crystal, space group, functional, maximum spin moment within an atomic sphere [Bohr magnetons]
CaAcPuO6, P-31c, r2SCAN+U, 1.25
La2Co2Ga2N, "C2/m, monoclinic", r2SCAN meta-GGA, 1.26
Rb2Np3ZrO12, R-3m, r2SCAN+U, 1.03
LiTlTcBr6, "P-31c, trigonal", r2SCAN+rVV10, 2.17
NiCu3, "P-6m2, hexagonal", r2SCAN meta-GGA, 0.39
MnGa2WO8, Cmmm, r2SCAN+U, 2.59
Y3Sc7, "C2/m, monoclinic", r2SCAN meta-GGA, 0.71
C14 CrBe2, -, r2SCAN meta-GGA, 2.65